Computed values

PET-OMAD-S (machine-learned potential) gives MoIr2Co (Cmcm) (+0.75% biaxial strain in the (001) plane) an elastic strain energy of 2.811 meV/atom and an average in-plane stress (tensile positive) of 4.409 GPa.

rev-vdW-DF2 predicts that tin(IV) sulfide (R3̄m) (-1.2% uniaxial strain along [1-100]) has an elastic strain energy of 1.221 meV/atom and a σ_uniaxial (tensile > 0) of -1.321 GPa.

r2SCAN meta-GGA predicts that LuScAu₂O₆ (P2/m) (+4.5% biaxial strain in the (100) plane, other dimensions held) has an elastic strain energy of 62.61 meV/atom and an average in-plane stress (tensile positive) of 15.00 GPa.

Stillinger-Weber (force field) predicts that Zn4HgSeTe4 (P1) (+0.8% biaxial strain in the (001) plane) has an elastic strain energy of 0.905 meV/atom and an average in-plane stress (tensile positive) of 0.640 GPa.

MACE-MPA-0 (machine-learned potential) gives Na₃Mn₂BiO₆ (C2) (+0.75% biaxial strain in the (001) plane) an elastic strain energy of 1.047 meV/atom and an average in-plane stress (tensile positive) of 1.706 GPa.

SevenNet-l3i5 (machine-learned potential) predicts that MnCuGa (P6₃/mmc) (+1.6% biaxial strain in the (11-20) plane) has an elastic strain energy of 2.441 meV/atom and an average in-plane stress (tensile positive) of 1.671 GPa.

optB88-vdW predicts that SnPb3STeSe2 (Pmm2) (+2% uniaxial strain along [100]) has an elastic strain energy of 2.001 meV/atom and a σ_uniaxial (tensile > 0) of 1.009 GPa.

r²SCAN+SOC predicts that BaCaAg₂As₂ (P3̄m1) (-2% biaxial strain in the (11-20) plane) has an elastic strain energy of 6.970 meV/atom and an average in-plane stress (tensile positive) of -2.334 GPa.